La7SbSe5 in Cmcm; r2SCAN+rVV10; energy above the convex hull: 41 meV per atom; E_coh: 5.49 eV per atom; crystallographic density Dx: 6.36 g/cm3; spin-orbit-corrected formation energy per atom: -1.961 eV per atom
TiLi2Na2S2O2 in C2/m, under an applied pressure of 4 GPa; DFT (PBEsol); R(589 nm): 26.00 %; refractive index at 589 nm: 2.838; extinction coefficient at 589 nm: 0.781; refractive index at 193 nm: 1.877; extinction coefficient at 193 nm: 1.056
beta-TaLi3O4, CB electrons; HSE06 with spin–orbit coupling; Seebeck coefficient S at T = 600 K and doping concentration 1e+18 cm⁻³: -747 μV/K; Seebeck coefficient S at T = 600 K and doping concentration 1e+19 cm⁻³: -549 μV/K; Seebeck coefficient S at T = 600 K and doping concentration 1e+20 cm⁻³: -354 μV/K; Seebeck coefficient S at T = 600 K and doping concentration 1e+21 cm⁻³: -175 μV/K
Zr2Na5F13 in C2/m, CB electrons; r2SCAN with spin–orbit coupling (remark: The electrons are so heavy that they may hop rather than move in bands, which the calculation assumes); Seebeck coefficient S at T = 600 K and doping concentration 1e+18 cm⁻³: -777 μV/K; Seebeck coefficient S at T = 600 K and doping concentration 1e+19 cm⁻³: -579 μV/K; Seebeck coefficient S at T = 600 K and doping concentration 1e+20 cm⁻³: -380 μV/K; Seebeck coefficient S at T = 600 K and doping concentration 1e+21 cm⁻³: -180 μV/K
Sn2Ge3 in C2/m, B substituting for Ge (site 2 of 3), 1 in 18; DFT (PBEsol); DOS near EF (about ±0.4 eV): 0.131 states/eV per atom
NiAl(110) bonded to rutile-structured SnO2(110); r2SCAN+rVV10; equilibrium interface separation deq: 1.55 Å
P4_2/mnm CoGa3(001) deposited on F-43m CdS(110); r2SCAN+rVV10 with HSE06 band edges (remark: this method failed a lab check: a barrier's change between two metals on one substrate); n-type Schottky barrier: -0.05 eV; p-type Schottky barrier: 2.16 eV
orthorhombic Bi2Se3, As dopant on a Se site, crystallographic site 4c, frac. coords. [0.37, 0.25, 0.55]; r2SCAN+rVV10 with HSE06 band edges; no-phonon line energy for electron trapping by the defect in charge state 0: 1.01 eV; Franck–Condon shift for electron capture at charge 0: 0.45 eV; average phonon energy for electron capture in charge state 0: 12 meV; lower limit of the Huang-Rhys parameter for electron capture at q = 0: 39.0; classical barrier for nonradiative electron capture in the 0 charge state: 0.17 eV; PL band maximum ħω_max for radiative capture of a CBM electron in charge state 0: 0.56 eV
Pt(111) bonded to fluorite-structured CaF2(111); r2SCAN+rVV10 with HSE06 band edges; n-type Schottky barrier: 5.02 eV
CdLuRbSe3 in Cmcm; r2SCAN+rVV10; energy above the convex hull: 30 meV per atom; E_coh: 4.00 eV per atom; crystallographic density Dx: 5.89 g/cm3
Rh3RuNi2 in Fddd; r2SCAN with spin–orbit coupling; MCA constant: 0.62 MJ/m³; magnetocrystalline energy: 0.099 meV per magnetic atom; anisotropy field Ba: 4.2 T; magnetic hardness parameter: 2.40; theoretical maximum energy product: 27 kJ/m³; spin magnetisation: 0.37 T
InNi2Co in P4/mmm; DFT (PBEsol) (remark: without LO-TO splitting); ω_max(Γ): 246 cm⁻¹
Re(0001) bonded to δ-MoN-structured MoN(10−10); r2SCAN+rVV10; ideal work of separation (W_sep): 3.77 J m-2; work of adhesion (capped at twice the metal surface energy): 3.77 J m-2; wetting angle: 79.8 degrees; equilibrium interface separation deq: 1.63 Å
W2ZrMoS8 in P3m1; rVV10; V/N: 19.5 Å^3/atom
CeNbN3 in P21/m; DFT (r2SCAN); V/N: 15.6 Å^3/atom
ZnGaInO4 in R3m, -1.5% [11-20] uniaxial strain; DFT (r2SCAN); average transverse strain: 0.521 %
SrMnCl6 in C2/c; r2SCAN+U+rVV10 shifted to the HSE06 gap; calculated energy difference ΔE (absorption onset minus band gap): 0.09 eV; optical absorption edge at 10 μm⁻¹ (direct transitions only): 2.25 eV; α at 589 nm (direct transitions only): 4.7 per μm; maximum theoretical PV efficiency for a 0.5-micrometer-thick absorber (direct absorption only): 22.1 %
AgCmS2 in P21/c; r2SCAN shifted to the HSE06 gap; calculated energy difference ΔE (absorption onset minus band gap): 0.48 eV; optical absorption edge at 10 μm⁻¹ (direct transitions only): 2.79 eV; α at 589 nm (direct transitions only): 0.00 per μm; maximum theoretical PV efficiency for a 0.5-micrometer-thick absorber (direct absorption only): 10.4 %
Zr3Si2 on top of Si(111), with B segregated at the interface; r2SCAN with HSE06 band edges (remark: this method failed its lab check); n-type Schottky barrier: 0.43 eV; p-type Schottky barrier: 0.69 eV
antiperovskite InLa3O; PET-OMAD-S (machine-learned potential) (remark: without LO-TO splitting); ω_max(Γ): 291 cm⁻¹
CuSbSe2 in Cmc21, (010) surface; DFT (r2SCAN); surface energy: 0.14 J m-2
Sn6NiSr2 in Amm2, 119Sn Mössbauer spectroscopy; DFT (r2SCAN); mean IS (vs. CaSnO3 or SnO2): 2.15 mm/s
stillwellite-type LaSiBO5 in P3_1; DFT (r2SCAN); per cent change in a-axis length for a unit-cell volume change of 1 per cent: 0.43; percent change in lattice parameter c per 1% change in volume: 0.13
ordered Cs0.2Na0.8Cl in Immm; PET-OMat-S (machine-learned potential); formation energy from the elements: -1.92 eV per atom